Computed values

Within revPBE, rock-salt NaBr in Fm-3m is found to have a static dielectric constant ε_0 of 8. In experiments on it, the static permittivity is 5.99 (bulk).
Mg7Ag3 in #12 was studied in r²SCAN, where its silver 4d density of states at the Fermi energy per eV per silver atom equals 0.018.
Within CAM-B3LYP, CsAs4N3O6 in P6/mmm is found to have a computed E_g of 6.9 eV.
ErBi2O4Br in #123 (at T = 300 K) was studied in r²SCAN, where its frequency below which phonons contribute 50% of κ_L in 100 nm grains equals 71 cm-1 and its frequency below which phonons contribute 90% of κ_L in 100 nm grains equals 324 cm-1.
Within LDA (VWN), YScAsTe in #160 is found to have a density of states within about 0.2 eV of the Fermi energy of 0.557 states/eV per atom and an average Fermi velocity of 3.424 10⁵ m/s.
Within r²SCAN+rVV10 and r²SCAN, LaY2ScSe6 in #146 is found to have a centre wavenumber of the strongest Raman band of 79 cm-1, a percentage of the total Raman spectral area in the strongest line of 25, a scattering efficiency per unit path length and solid angle of the strongest Raman peak of 750 ×10⁻⁹ per cm per sr, a sum of the scattering efficiencies of all Raman lines of 3000 ×10⁻⁹ per cm per sr and an orientationally averaged clamped-ion permittivity of 6.79.
Ag4Zn5Ga2 in #12 was studied in r²SCAN, where its mean Bader atomic volume of silver equals 17.7 Å^3, its mean Bader atomic volume of zinc equals 14.8 Å^3 and its mean Bader atomic volume of gallium equals 17.0 Å^3.
Within r²SCAN, ScSeS in #12 (remark: without LO-TO splitting) is found to have a highest-frequency Γ mode without LO–TO splitting of 312 cm-1.